## hafnium zirconium nitride HfZr₅N₅ (C2/m)
r2SCAN, with the LDA for the positron results
remark: may be too short
bulk positron lifetime: 139 ps